Calculated properties

DFT (r2SCAN) predicts that Tl2Ti(IO3)6 (#148) has a static dielectric constant of 20.9.

DFT (r2SCAN) predicts that Y2Mo3O12 (Pba2) has a static dielectric constant of 8.3.

DFT (r2SCAN) predicts that Ca2RhNbO6 (#14) has a static dielectric constant of 22.5.

PBE0 predicts that EuWO4 (I41/a) has a static dielectric constant of 9.5. Experiment gives EuWO4 (I41/a) a static permittivity of 7.3 (scheelite type, at 450 kHz).